DFT results

We ran r2SCAN on a (3 3 1)-oriented surface of cubic Co2Zr4N (#227) and found that its surface energy is 2.13 J/m2.
We ran r2SCAN on YAgAu2Al2 (P-3m1) (remark: metallic, and in good metals electrons carry most of the heat) and found that its bulk over shear modulus is 2.32, its longitudinal sound speed is 4.13 km/s, its transverse sound speed is 2.16 km/s, its mean sound speed is 2.42 km/s, its Debye temperature is 270 K and its minimum lattice thermal conductivity is 0.66 W/(m K).
When HfSeS (P3m1) is calculated with LDA, the calculated band gap is 0.58 eV.
When tetragonal HfTe (#109) is calculated with r2SCAN, the volume is 23.4 Å³/atom.
When a native Zn interstitial (Zn_i) in cubic BeZn3Te4 (#215) is calculated with r²SCAN+rVV10 with HSE06 band edges (remark: further charges may be stable), the emission width at 300 K (electron capture at charge +1) is 0.26 eV.
We ran r²SCAN+D3(BJ)-ATM on InAl3As4 (Pmm2) (on the lattice of InAl3P4) and found that its static permittivity is 10.3.
We ran r2SCAN on cubic MnFr3H6 (#225) and found that its magnetisation is 0.22 T and its spin polarisation at Fermi level is 92 %.
We ran r2SCAN on the (111) surface of Rb2SiF6 (Fm-3m) (ending in Rb over 3 F, from the bulk band edges) and found that its surface electron affinity is -0.17 eV.
When monoclinic In2Mg8Sb (#12) is calculated with r2SCAN, the nearest neighbours (Mg–In) is 3.08 Å and the nearest neighbours (Mg–Sb) is 3.17 Å.
When Al vacancy in Sr3AlSb3 (Cmce) (in the growth that favours it most) is calculated with r²SCAN+rVV10 with HSE06 band edges (remark: further charges may be stable), the formation energy with Fermi level at valence band top (charge -3) is 2.86 eV.
We ran r²SCAN shifted to the HSE06 gap on monoclinic BaAgC2O6 (#15) and found that its calculated onset above band gap is 0.01 eV, its onset of direct absorption at 10 per μm is 1.59 eV and its efficiency of an ideal solar cell 0.5 μm thick by direct absorption is 30.7 %.
We ran r²SCAN+U on NaCeSn2Cl8 (P-1) and found that its electron density of states mass is 22 m_e, its effective density of conduction states at 300 K is 2.6e+21 per cm³, its distance to the next conduction band of its spin is 0.00 eV, its distance to the conduction bottom of the other spin is 0.80 eV, its hole density of states mass is 21 m_e and its effective density of valence states at 300 K is 2.5e+21 per cm³.